Simulation summary

La2W3O12 (lanthanum(III) tungstate) in C2/c; r2SCAN+U; enthalpy of formation -2.81 eV/atom [experiment: formation enthalpy = -4540 kJ/mol]